Computed values

We ran r²SCAN on La4O4SeS2 in Amm2 and found that its Bader volume averaged over La sites is 19.8 Å^3, its Bader volume averaged over O sites is 14.5 Å^3, its Bader volume averaged over Se sites is 33.4 Å^3 and its Bader volume averaged over S sites is 27.5 Å^3.
We ran r²SCAN on VCrRh6 in P-6m2 and found that its Bader volume averaged over V sites is 9.1 Å^3, its Bader volume averaged over Cr sites is 9.5 Å^3 and its Bader volume averaged over Rh sites is 14.8 Å^3.
We ran r²SCAN on NbNi9Ge2 in P4/mmm and found that its Bader volume averaged over Nb sites is 11.9 Å^3, its Bader volume averaged over Ni sites is 11.0 Å^3 and its Bader volume averaged over Ge sites is 12.7 Å^3.
When dhcp neodymium in P63/mmc is calculated with r²SCAN, the Bader volume averaged over Nd sites is 35.6 Å^3.
When NbV4W3 in Pmmm is calculated with r²SCAN, the Bader volume averaged over Nb sites is 16.4 Å^3, the Bader volume averaged over V sites is 10.8 Å^3 and the Bader volume averaged over W sites is 19.4 Å^3.
When C15H19NO4S in P21 is calculated with r2SCAN+rVV10, the Bader volume averaged over C sites is 8.8 Å^3, the Bader volume averaged over H sites is 6.4 Å^3, the Bader volume averaged over O sites is 16.0 Å^3, the Bader volume averaged over N sites is 10.1 Å^3 and the Bader volume averaged over S sites is 26.2 Å^3.
We ran r2SCAN+rVV10 on FrBiO2 in C2/c and found that its Bader volume averaged over Fr sites is 38.5 Å^3, its Bader volume averaged over Bi sites is 26.7 Å^3 and its Bader volume averaged over O sites is 17.0 Å^3.
When SrP15 in P-1 is calculated with r2SCAN+rVV10, the Bader volume averaged over Sr sites is 19.8 Å^3 and the Bader volume averaged over P sites is 21.3 Å^3.